Calculated properties

We ran HSE06 + spin-orbit coupling on holes in MgS$_{2}$O$_{6}$F$_{2}$ [P$\bar{3}$, trigonal] (remark: The holes are so heavy that they may hop rather than move in bands, which the calculation assumes) and found that its Seebeck coefficient at 900 K and a carrier concentration of 1e+18 cm⁻³ is 912 uV/K, its Seebeck coefficient at 900 K and a carrier concentration of 1e+19 cm⁻³ is 714 uV/K, its Seebeck coefficient at 900 K and a carrier concentration of 1e+20 cm⁻³ is 515 uV/K and its Seebeck coefficient at 900 K and a carrier concentration of 1e+21 cm⁻³ is 315 uV/K.